DFT results

| Formula | Symmetry | Theory | Result |
|---|---|---|---|
| trigonal Zn$_{2}$SSe | P3m1 | vdW-DF-C09 | unit cell volume 343.5 Å³; number of atoms in the cell 16 |
| CrCoSn2 | P2/m | MACE-MPA-0 (machine-learned potential) | unit-cell volume 217.9 Å³; number of atoms in the cell 12 |
| CuGeAsTe | Pmn21 | r2SCAN | unit cell volume (Z = 2) 194.8 Å³; volume per atom 24.35 Å³ |
| monoclinic LiAgNb$_{2}$N$_{3}$F$_{3}$ | C2 | SevenNet-0 (machine-learned potential) | volume of the unit cell 276.9 Å³; number of formula units Z 2 |